DFT results

1. MnFeGe (space group Pmmn), at a pressure of 2 GPa: r2SCAN longest Mn bond length in the first coordination shell 3.147 angstrom, relative volume variation -1.582 %